Computed values

Q: What does HSE06 give for rhombohedral BaSrBe2Cl8 [R-3]?
A: The calculated band gap E_g is 6.95 eV.

Task: estimate the HSE06 result for K2PdI2Br2 [Pmm2].
Answer: calculated band gap E_g 1.70 eV

Q: What does r2SCAN give for tetragonal Ba2TiSnO6 [P4/mmm] ([001]–[110] shear strain: +1.8%)?
A: The calculated band gap E_g is 2.96 eV.

Q: What does r2SCAN+rVV10 give for monoclinic Cs3Ce2ScTe6 [C2/m]?
A: The calculated band gap E_g is 0.93 eV.

Task: estimate the r2SCAN result for Hf2Zr2CuAu [Cmmm].
Answer: calculated band gap E_g 0.00 eV

Q: What does TPSS give for hexagonal HgGaSe [P-6m2] (remark: doubtful: the gap is so narrow that the bands may be crossed or inverted)?
A: The calculated band gap E_g is 0.14 eV.

Q: What does HSE06+D3 give for tetragonal AgHg2InTe4 [I-42m]?
A: The calculated band gap E_g is 0.58 eV.

Q: What does MN12-SX give for cubic LiZrRuAs [F-43m]?
A: The calculated band gap E_g is 1.45 eV.